Simulation summary

* rhombohedral GeTe, V_Te× center, μ_Te at the Te-rich limit: r2SCAN+rVV10 ΔM_tot 0.0 μ_B
* amorphous Ge17Sb13As9Se61: r2SCAN+rVV10 (remark: a learned potential made the glass) volumetric mass density 4.551 g/cm3, elastic modulus 16.467 GPa, mean number of nearest neighbours 2.573, average distance between bonded atoms 2.468 Å, formation energy E_f -0.166 eV/atom
* B2 CoGa (Pm-3m): DFT (r2SCAN) ρ_calc 9.17 g/cm3, E_compound − E_competing phases -10 meV per atom, E_coh 3.97 eV/atom, DOS at the Fermi level 0.31 per eV per atom
* BaLa2NiO5 (Immm): r2SCAN+U ratio of bulk to shear moduli (K/G) 2.26, compressional wave velocity 5.41 km s⁻¹, vt 2.85 km s⁻¹, average acoustic velocity 3.19 km s⁻¹, Debye temperature 381 K, κph,min 1.0 W/(m K)
* BaLaTi2O5 (P4/mmm): r2SCAN+U volume scaling exponent of the magnetic moment 2.32, B 150 GPa
* WNBr3 (P-1): hybrid DFT (HSE06) computed energy band gap 2.2 eV
* perovskite BaSnO3, p-type transport: r2SCAN with spin–orbit coupling Seebeck coefficient at room temperature and a carrier concentration of 1e+18 cm⁻³ 734 μV/K, Seebeck coefficient at room temperature and a carrier concentration of 1e+19 cm⁻³ 536 μV/K, Seebeck coefficient at room temperature and a carrier concentration of 1e+20 cm⁻³ 339 μV/K, Seebeck coefficient at room temperature and a carrier concentration of 1e+21 cm⁻³ 152 μV/K
* VSiW (I4mm): hybrid DFT (HSE06) (remark: doubtful: differences from other cells or methods may come from unequal k-meshes, smearings or other settings; without LO-TO splitting) maximum zone-center phonon frequency (no LO-TO splitting) 369 1/cm